Simulation summary

formula  space group  functional  result
TaTiRu6  P4/mmm  r²SCAN+SOC  cell volume V (8 atoms) 114.1 Å³
PSeCl  C2/m, no. 12  r²SCAN+rVV10  cell volume V 316.6 Å³; number of atoms in the cell 12
ZnAuAlO4  R3m, no. 160  SevenNet-l3i5 (machine-learned potential)  cell volume V (hexagonal axes, 21 atoms) 246.6 Å³
Ti21W2O48  Pmm2, no. 25  r²SCAN+U  cell volume V 755.4 Å³; number of formula units Z 1; volume per atom 10.64 Å³